Simulation summary

r²SCAN gives Cs₂SnBiAs (cesium tin bismuth arsenide) [Ima2, #46] a cell volume V (Z = 4) of 917.0 Å³.

SevenNet-0 (machine-learned potential) gives MnCo2PtNi4 [P4/mmm] a cell volume V of 94.23 Å³, a number of atoms in the cell of 8 and a volume per atom of 11.78 Å³.

HSE06 predicts that Pb₄Se₃ (lead selenide) [C2/m, #12] has a volume of the unit cell of 418.4 Å³ and a number of formula units Z of 2.

MACE-MPA-0 (machine-learned potential) predicts that AgCu2 [Cmcm] has a unit cell volume of 169.8 Å³ and a number of formula units Z of 4.

PET-OMAD-S (machine-learned potential) predicts that Sr₂SnP₂ (strontium tin phosphide) [Immm, #71] has a unit cell volume of 244.6 Å³ and a number of atoms in the cell of 10.

PBEsol predicts that KInCl₃ (potassium indium chloride) [R3, #146] has a cell volume V (hexagonal axes, Z = 6) of 924.6 Å³.

r2SCANh gives Ca₂Si₂As₃P [C2, #5] a unit cell volume of 375.5 Å³ and a number of formula units Z of 2.

rVV10 gives SnW3Se8 [P-3m1] a unit cell volume of 283.4 Å³ and a number of formula units Z of 1.

r2SCAN+U+rVV10 gives CsV(C₂O₄)₂·6H₂O [C2/m, #12] a conventional cell volume (64 atoms) of 659.2 Å³ and a volume per atom of 10.30 Å³.

r2SCAN+U+rVV10 gives KCo₂O₃ (potassium cobalt oxide) [Cm, #8] a volume of the conventional unit cell (24 atoms) of 330.7 Å³.

PBEsol gives YHF₂ [P4/mmm, #123] a unit cell volume (Z = 1) of 79.17 Å³.

r2SCAN+D3(BJ)-ATM gives MgZn₂O₃ (magnesium zinc oxide) [P-3m1, #164] a unit cell volume of 57.01 Å³ and a number of atoms in the cell of 6.

r²SCAN predicts that SrW₆Br₆Cl₈ [R-3, #148] has a unit cell volume (hexagonal axes) of 1979 Å³ and a number of atoms in the cell of 63.

LDA gives MoV4Si3 [I4/mcm] a unit-cell volume of 410.9 Å³ and a number of formula units Z of 4.

PBEsol predicts that RuBi₂AlO₆ (ruthenium bismuth aluminum oxide) [R-3, #148] has a volume of the unit cell (hexagonal axes) of 344.3 Å³ and a number of formula units Z of 3.

HISS gives the Ni-Al-In compound NiAlIn [F-43m, #216] a unit-cell volume of 204.6 Å³ and a number of atoms in the cell of 12.

PBEsol gives HfSiO₄ [P2₁/c, #14] a unit cell volume of 119.0 Å³ and a number of atoms in the cell of 12.

r²SCAN predicts that the Ca-Sc-Al compound CaScAl [P6₃/mmc, #194] has a unit cell volume of 149.8 Å³ and a number of atoms in the cell of 6.

LDA gives Ni2Al [Cmc21] a cell volume V (12 atoms) of 135.0 Å³.

r2SCAN+rVV10 gives Bi₂SnTe₅ (bismuth tin telluride) [C2, #5] a cell volume of 4886 Å³, a number of atoms in the cell of 144 and a volume per atom of 33.93 Å³.

r²SCAN predicts that CaSnSe₂ (calcium tin selenide) [P4/mmm, #123] has a volume of the conventional unit cell of 107.2 Å³ and a number of formula units Z of 1.

r2SCAN+U+rVV10 predicts that NbVCl₄ (niobium vanadium chloride) [P2/c, #13] has a unit cell volume of 258.0 Å³ and a number of formula units Z of 2.

r²SCAN predicts that La₂Ir₄PdAs₃ (lanthanum iridium palladium arsenide) [P-4m2, #115] has a unit cell volume of 187.1 Å³ and a number of atoms in the cell of 10.

r²SCAN gives ThUC₂ (thorium uranium carbide) [R-3m, #166] a cell volume V (hexagonal axes, 12 atoms) of 202.6 Å³ and a volume per atom of 16.88 Å³.